Computed values

Calculations on LaY3P4 (Pm-3m) with PET-OMAD-S (machine-learned potential) yield an average linear thermal expansion coefficient at room temperature of 4.441 ppm/K, an overall Grueneisen parameter (T = 300 K) of 0.706, an isobaric heat capacity at room temperature of 186.72 J/(mol K) and an entropy at 298.15 K of 250.56 J/(mol K). With DFT-PBEsol, we obtain for Ti$_4$Ir$_3$RhSb$_4$ (P$\bar{4}$3m) an average linear thermal expansion coefficient at room temperature of 6.615 ppm/K, an overall Grueneisen parameter (T = 300 K) of 1.643, an isobaric heat capacity at room temperature of 281.5 J/(mol K), an entropy at 298.15 K of 372.1 J/(mol K) and a birefringence (n$_e$ − n$_o$) of 0.000. With PET-OMAD-S (machine-learned potential), we obtain for CsCl-type CaPd an average linear thermal expansion coefficient at room temperature of 18.97 ppm/K, an overall Grueneisen parameter (T = 300 K) of 1.770, an isobaric heat capacity at room temperature of 49.62 J/(mol K) and an entropy at 298.15 K of 84.08 J/(mol K). With DFT (r2SCAN), we obtain for alpha-aluminium trifluoride (AlF3) an average linear thermal expansion coefficient at room temperature of 17.43 ppm/K, a linear thermal expansion coefficient perpendicular to the c axis at room temperature of 25.36 ppm/K, a linear thermal expansion coefficient parallel to the c axis at room temperature of 1.549 ppm/K, an overall Grueneisen parameter (T = 300 K) of 0.708, an isobaric heat capacity at room temperature of 74.08 J/(mol K) and an entropy at 298.15 K of 64.24 J/(mol K). Measurements on AlF3 (R-3c) find a heat capacity of 75.1 J/(mol K) (298 K) and a standard entropy of 66.44 J/(mol K) (298 K). With DFT (r2SCAN), we obtain for Cu$_2$Ga$_2$SeS$_3$ (C2) an average linear thermal expansion coefficient at room temperature of 8.820 ppm/K, an overall Grueneisen parameter (T = 300 K) of 1.099, an isobaric heat capacity at room temperature of 183.28 J/(mol K) and an entropy at 298.15 K of 248.56 J/(mol K). Calculations on TiIrGe (F$\bar{4}$3m) with DFT (r2SCAN) yield an average linear thermal expansion coefficient at room temperature of 7.321 ppm/K, an overall Grueneisen parameter (T = 300 K) of 1.663, an isobaric heat capacity at room temperature of 73.92 J/(mol K) and an entropy at 298.15 K of 102.33 J/(mol K). With PET-OMAD-S (machine-learned potential), we obtain for Ca3InPd4 (Im-3m) an average linear thermal expansion coefficient at room temperature of 20.41 ppm/K, an overall Grueneisen parameter (T = 300 K) of 2.218, an isobaric heat capacity at room temperature of 200.32 J/(mol K) and an entropy at 298.15 K of 332.96 J/(mol K). Calculations on Hf2TiIr9 (P-3m1) with DFT-PBEsol yield an average linear thermal expansion coefficient at room temperature of 6.541 ppm/K, an overall Grueneisen parameter (T = 300 K) of 2.266, an isobaric heat capacity at room temperature of 295.9 J/(mol K) and an entropy at 298.15 K of 420.0 J/(mol K). Calculations on L12 HfIr$_3$ with DFT-PBEsol yield an average linear thermal expansion coefficient at room temperature of 6.496 ppm/K, an overall Grueneisen parameter (T = 300 K) of 2.249, an isobaric heat capacity at room temperature of 99.08 J/(mol K) and an entropy at 298.15 K of 143.96 J/(mol K). Calculations on B$_4$As$_3$P (P$\bar{4}$3m) with DFT-PBEsol yield an average linear thermal expansion coefficient at room temperature of 3.694 ppm/K, an overall Grueneisen parameter (T = 300 K) of 0.781, an isobaric heat capacity at room temperature of 132.72 J/(mol K), an entropy at 298.15 K of 114.24 J/(mol K) and a birefringence (n$_e$ − n$_o$) of 0.000. Calculations on B2 ScCu (Pm-3m) with PET-OMAD-S (machine-learned potential) yield an average linear thermal expansion coefficient at room temperature of 13.72 ppm/K, an overall Grueneisen parameter (T = 300 K) of 1.554, an isobaric heat capacity at room temperature of 48.56 J/(mol K) and an entropy at 298.15 K of 74.00 J/(mol K). Calculations on TiIr$_3$ (R$\bar{3}$m) with DFT (r2SCAN) yield an average linear thermal expansion coefficient at room temperature of 6.730 ppm/K, an overall Grueneisen parameter (T = 300 K) of 2.333, an isobaric heat capacity at room temperature of 97.56 J/(mol K) and an entropy at 298.15 K of 132.48 J/(mol K). Calculations on WC-type molybdenum monophosphide (MoP) with PET-OMAD-S (machine-learned potential) yield an average linear thermal expansion coefficient at room temperature of 6.396 ppm/K, an overall Grueneisen parameter (T = 300 K) of 1.622, an isobaric heat capacity at room temperature of 42.70 J/(mol K) and an entropy at 298.15 K of 42.06 J/(mol K). Calculations on LiTl (Pm$\bar{3}$m) with PET-OMAD-S (machine-learned potential) yield an average linear thermal expansion coefficient at room temperature of 36.84 ppm/K, an overall Grueneisen parameter (T = 300 K) of 1.807, an isobaric heat capacity at room temperature of 49.40 J/(mol K) and an entropy at 298.15 K of 82.92 J/(mol K). Calculations on Cd$_4$AsP$_7$ (P2) with DFT (r2SCAN) yield an average linear thermal expansion coefficient at room temperature of 8.239 ppm/K, an overall Grueneisen parameter (T = 300 K) of 0.777, an isobaric heat capacity at room temperature of 268.1 J/(mol K) and an entropy at 298.15 K of 371.2 J/(mol K). With PET-OMAD-S (machine-learned potential), we obtain for SnPb (P4/mmm) an average linear thermal expansion coefficient at room temperature of 27.63 ppm/K, an overall Grueneisen parameter (T = 300 K) of 2.732, an isobaric heat capacity at room temperature of 52.92 J/(mol K) and an entropy at 298.15 K of 119.24 J/(mol K).